Simulation summary

Within r2SCAN+rVV10, the AlInP2 (112) [P-4m2] [zincblende (110)]/NaMgF3 (010) [Pnma] interface is found to have a work of separation of 0.572 J/m², a shortest distance across of 1.73 Å and an interface dipole of 1.40 eV.
the BaAu2P4 (001) [Fddd]/ZrO2 (110) [Fm-3m] interface was studied in r2SCAN+rVV10, where its work of separation equals 1.12 J/m², its shortest distance across equals 1.57 Å and its interface dipole equals 1.59 eV.
P-3m1 Mg3Nb6O11(0001) on P63/mmc MoSe2(0001) was studied in r2SCAN+rVV10, where its work of separation equals 0.936 J/m², its shortest distance across equals 2.72 Å and its interface dipole equals -0.974 eV.
the Cr (100) [Im-3m]/Al (100) [Fm-3m] interface was studied in r2SCAN+rVV10, where its work of separation equals 3.35 J/m², its shortest distance across equals 2.51 Å and its contact potential equals -0.53 eV.
the ZrO2 (110) (polar orthorhombic hafnia structure)/Mo (110) interface was studied in r2SCAN+rVV10 (remark: this method failed a lab check: a work of adhesion's change between two substrates), where its work of separation equals 1.94 J/m², its work of adhesion (at most twice the metal's surface energy) equals 1.94 J/m² and its contact angle equals 115 degrees.
Within r2SCAN+rVV10, the HfO2 (111) [Fm-3m]/ZrO2 (101) [P42/nmc] interface is found to have a work of separation of 3.02 J/m², a shortest distance across of 2.07 Å and an interface dipole of 0.176 eV.
Within r2SCAN+rVV10, the ZnGa2Se4 (001) [I-4]/RbAgO (110) [I4/mmm] interface is found to have a work of separation of 0.87 J/m², a shortest distance across of 1.82 Å and an interface dipole of 2.82 eV.
Within r2SCAN+rVV10, the Mo-terminated Mo3Si (001) (A15 type)/Mo (110) interface is found to have a work of separation of 4.40 J/m², a work of adhesion (at most twice the metal's surface energy) of 4.40 J/m², a contact angle of 72 degrees and a spacing of 1.81 Å.